MVS gives TiMoSe2Te2 in #156 a density of states within about 0.4 eV of the Fermi level of 0.389 states/eV per atom.
r2SCAN+U predicts that LiNpSb2O8 in #65 has an energy above hull of 50 meV/atom and a density of 6.78 g/cm³.
DFT (r2SCAN) gives HoPtAl in Pnma a shear modulus of 40.8 GPa, a Young's modulus of 111 GPa, a Poisson ratio of 0.35, a density of 11.1 g/cm³, a hydrostatic bulk modulus of 125 GPa and a universal anisotropy index of 0.82.
r2SCAN with HSE06 band edges predicts that a Pb atom occupying a Bi lattice site (Pb_{Bi}) in wittichenite BiCu3S3 has a transition level above valence band (0/-1) of 0.07 eV and a transition level below conduction band (0/-1) of 1.64 eV.
DFT (r2SCAN) gives sodium indium double tungstate (NaInW2O8) in #13 (at 600 K) a lattice thermal conductivity of 1.9 W/(m K), an isotopically pure lattice thermal conductivity of 1.9 W/(m K), a lattice thermal conductivity in 100 nm grains of 1.7 W/(m K), a lattice thermal diffusivity of 0.63 mm²/s, an isochoric heat capacity of 3.07 MJ/(m³ K) and a heat capacity weighted anharmonic linewidth percent of frequency of 4.4.
r2SCAN+rVV10 predicts that AgCuZnSiTe4 in #82 has a mean electron effective mass of 0.18 m_e.
r2SCAN with HSE06 band edges predicts that a N atom occupying an O lattice site (N_{O}) in scandium niobium oxide Sc11Nb3O24 in #1 (site 1a at 0.59 0.66 0.62, in the growth that favours it most) has a formation energy with Fermi level at valence band top (charge +3) of -2.64 eV, a formation energy with Fermi level at valence band top (charge +2) of -1.34 eV, a formation energy with Fermi level at valence band top (charge 0) of 2.68 eV and a formation energy with Fermi level at valence band top (charge -1) of 4.27 eV.
r2SCAN+rVV10 shifted to the HSE06 gap gives SrCaMgSbP in #36 a refractive index at long wavelengths of 2.86, an electronic permittivity of 8.19, a refractive index at 589 nm of 3.48, a birefringence at long wavelengths of 0.033, a birefringence at 589 nm of 0.377 and an onset of direct absorption at 1 per μm of 1.54 eV.
hybrid DFT (HSE06) gives lithium astatide (LiAt) in #216 a volume of 36.2 Å³/atom.
DFT (r2SCAN) predicts that Ti4O3N in #221 (remark: has imaginary modes; without LO-TO splitting) has a highest zone-center phonon frequency of 529 cm-1.
DFT (r2SCAN) gives Rb2AgF5 in P4/mmm a lowest optical phonon at the zone centre (negative if imaginary) of 50.65 cm⁻¹.
DFT (r2SCAN) gives intermetallic CoAl4 in #65 a states at the Fermi level of 0.20 per eV per atom.
r2SCAN+rVV10 predicts that ScPO4(100) (zircon type) covered by TiAl(101) (remark: this method failed its lab check) has a work of separation of 0.83 J/m², a work of adhesion (at most twice the metal's surface energy) of 0.83 J/m² and a contact angle of 127 degrees.
DFT (r2SCAN) predicts that Zr2FeGa8 in P4/mmm has a field gradient Vzz (Zr) of -1.28 ×10²¹ V/m², a field gradient's asymmetry (Zr) of 0.00, a quadrupole coupling size (Zr) of 5.45 MHz, a highest NQR line (Zr) of 1.63 MHz, a field gradient Vzz (Fe) of 1.51 ×10²¹ V/m² and a field gradient's asymmetry (Fe) of 0.00.
HSE06 with spin–orbit coupling predicts that ZnSe0.3125Te0.6875/InP on InP(110) (remark: this method failed a lab check: barrier for electrons) has an electron barrier from the first layer into the second of -0.755 eV.
PET-OMAD-S (machine-learned potential) gives WTeO6 in P4/mmm a shear modulus (Hill average) of 114.3 GPa, a Young's modulus (Hill average) of 279.2 GPa, a highest zone-centre vibration of the computed cell of 954.6 cm⁻¹, a Poisson's ratio (Hill average) of 0.221, a longitudinal speed of sound in a polycrystal of 7.359 km/s and a transverse speed of sound in a polycrystal of 4.403 km/s.